Simulation summary

r²SCAN+rVV10 predicts that PtV$_{2}$Te$_{3}$ in C2/m has a volume of the conventional unit cell (Z = 4) of 599.8 Å³.

mBEEF predicts that TaPt6Si4 in P-6m2 has a volume of the conventional unit cell of 160.4 Å³ and a number of formula units Z of 1.

DFT (PBE) gives IrPtNiAl3 in P4mm a volume of the conventional unit cell (Z = 1) of 81.42 Å³ and a volume per atom of 13.57 Å³.

PET-OMat-S (machine-learned potential) predicts that Fe$_{4}$Ni in I4/m has a volume of the conventional unit cell (Z = 2) of 115.7 Å³.

r2SCAN meta-GGA predicts that Nb3VN4 in P-6m2 has a volume of the conventional unit cell of 81.22 Å³, a number of formula units Z of 1 and a volume per atom of 10.15 Å³.

r2SCAN meta-GGA gives Ti$_{3}$W$_{3}$CN$_{5}$ in P3m1 a volume of the conventional unit cell (Z = 1) of 119.2 Å³.

r2SCAN meta-GGA gives Ni3Ga3Ge2 in R-3m a volume of the conventional unit cell (hexagonal axes) of 339.8 Å³ and a number of atoms in the cell of 24.

DFT (PBEsol) predicts that Ga$_{3}$AlP$_{3}$As in Amm2 has a volume of the conventional unit cell of 332.7 Å³ and a number of formula units Z of 2.